r2SCAN+U gives BaV$_{6}$O$_{11}$ [No. 194] a spin moment of V of 1.46 μB.